Calculated properties

Q: What does PET-OMAD-S (machine-learned potential) give for Ca1 La1 (Pm-3m)?
A: The unit cell volume is 74.72 Å³ and the number of atoms in the cell is 2.

Task: estimate the DFT (PBE) result for chalcopyrite LiInTe2.
Answer: unit cell volume 545.1 Å³, number of atoms in the cell 16 and volume per atom 34.07 Å³

Task: estimate the PBE+U result for B1 Cr3 O9 Te1 (P63).
Answer: unit cell volume 289.5 Å³ and number of atoms in the cell 28

Q: What does r2SCAN+U+rVV10 give for K6Na2MnW6O24·12H2O (R-3m)?
A: The unit cell volume (hexagonal axes, Z = 3) is 2635 Å³.

Q: What does r2SCAN meta-GGA give for C3 Mg2 N6 Zn1 (C2/m)?
A: The unit cell volume is 258.4 Å³ and the number of atoms in the cell is 24.

Task: estimate the r2SCAN+rVV10 result for Ba1 Ga1 Sn1 (P3m1).
Answer: unit cell volume 94.23 Å³ and number of formula units Z 1

Task: estimate the r2SCAN+rVV10 result for Cs2CuCl3 (C2/c).
Answer: conventional cell volume 759.4 Å³, number of formula units Z 4 and volume per atom 31.64 Å³

Q: What does r2SCAN meta-GGA give for C1 Ge1 La3 (Pnma)?
A: The cell volume V is 539.4 Å³, the number of atoms in the cell is 20 and the volume per atom is 26.97 Å³.

Q: What does DFT (PBEsol) give for Ag1 Au2 Ba4 Bi1 (R-3m)?
A: The unit cell volume (hexagonal axes, Z = 3) is 789.3 Å³ and the volume per atom is 32.89 Å³.

Task: estimate the DFT (PBEsol) result for Co3N (P6322).
Answer: unit cell volume (8 atoms) 73.79 Å³ and volume per atom 9.224 Å³

Task: estimate the r2SCAN meta-GGA result for Fe2 Mn1 Sb1 (Cmcm).
Answer: cell volume (16 atoms) 257.4 Å³ and volume per atom 16.09 Å³

Q: What does PET-MAD-S 1.6 (machine-learned potential) give for As1 Bi1 In2 (I-42d)?
A: The unit cell volume (16 atoms) is 527.2 Å³.

Task: estimate the r2SCAN+rVV10 result for NdSeS (Immm).
Answer: conventional cell volume (Z = 4) 312.4 Å³ and volume per atom 26.03 Å³

Q: What does BEEF-vdW give for C3 Ga2 Sc1 Zr6 (C2/m)?
A: The cell volume V (24 atoms) is 421.5 Å³.

Q: What does r2SCAN meta-GGA give for Ni1 Y1 Zr2 (P4mm)?
A: The unit-cell volume (4 atoms) is 87.16 Å³ and the volume per atom is 21.79 Å³.

Q: What does r2SCAN meta-GGA give for In2 Na2 S6 Si1 (Cc)?
A: The cell volume V (Z = 4) is 1111 Å³.

Q: What does PET-OMat-S (machine-learned potential) give for LiBeP (P4/nmm)?
A: The cell volume V (6 atoms) is 77.99 Å³.

Q: What does r2SCAN meta-GGA give for Al1 Hf1 Ti2 (Cmcm)?
A: The unit-cell volume is 286.2 Å³, the number of atoms in the cell is 16 and the volume per atom is 17.89 Å³.

Task: estimate the r2SCAN meta-GGA result for V2ZnAl (P4/mmm).
Answer: cell volume V 56.80 Å³ and number of formula units Z 1

Task: estimate the MS2 result for Ba2 Mg4 Pb1 Sn3 (P-4m2).
Answer: unit cell volume (Z = 1) 292.4 Å³

Task: estimate the DFT (PBEsol) result for Ag1 F2 Na1 (R-3m).
Answer: volume of the unit cell (hexagonal axes, Z = 3) 180.7 Å³

Task: estimate the r2SCAN meta-GGA result for Ta1 Ti1 (Pmmn).
Answer: unit cell volume 140.9 Å³, number of formula units Z 4 and volume per atom 17.61 Å³

Q: What does r2SCAN meta-GGA give for Cu2 Rh1 Sc1 (Pma2)?
A: The conventional cell volume (Z = 20) is 1126 Å³.

Q: What does DFT (PBE) give for Cd1 Ge1 S4 Zn1 (Imma)?
A: The unit cell volume is 584.0 Å³, the number of atoms in the cell is 28 and the volume per atom is 20.86 Å³.

Q: What does DFT (PBEsol) give for ordered Ta0.5Nb0.5C (P-6m2)?
A: The volume of the conventional unit cell (4 atoms) is 51.68 Å³ and the volume per atom is 12.92 Å³.

Task: estimate the r2SCAN+U result for Fe2 O3 (Pnma).
Answer: unit cell volume 221.4 Å³, number of formula units Z 4 and volume per atom 11.07 Å³

Task: estimate the r2SCAN meta-GGA result for As2 Hf6 Mn1 (P-62m).
Answer: cell volume 170.0 Å³ and number of atoms in the cell 9

Q: What does DFT (PBEsol) give for La1 Mg1 Ni2 Sb2 (P-3m1)?
A: The unit-cell volume (6 atoms) is 117.9 Å³ and the volume per atom is 19.65 Å³.

Q: What does vdW-DF3-opt2 give for B3 Mo1 (R-3m)?
A: The volume of the conventional unit cell (hexagonal axes, Z = 6) is 219.1 Å³.

Q: What does r2SCAN meta-GGA give for chalcopyrite CdSiAs2 (I-42d)?
A: The cell volume (16 atoms) is 383.5 Å³.

Task: estimate the MACE-MPA-0 (machine-learned potential) result for Cr1 Ge2 Mn1 (Fm-3m).
Answer: unit-cell volume (16 atoms) 223.0 Å³ and volume per atom 13.94 Å³

Q: What does DFT-LDA give for GaAl3As4 (P-4m2)?
A: The cell volume (8 atoms) is 179.0 Å³ and the volume per atom is 22.37 Å³.